Simulation summary

B2 Ba1 Cu2 O6 (I4/mcm) was studied in r2SCAN, where its unit cell volume equals 604.1 Å³ and its number of formula units Z equals 4.

As1 P1 Pd1 Rb2 (P21/m) was studied in r2SCAN, where its unit cell volume (Z = 2) equals 299.2 Å³.

elpasolite cesium sodium lanthanum bromide (Fm-3m) was studied in PBEsol, where its unit cell volume equals 1512 Å³ and its number of formula units Z equals 4.

Within r2SCAN, Ge1 O6 Te1 Zn1 (P312) is found to have a unit cell volume (Z = 1) of 97.02 Å³.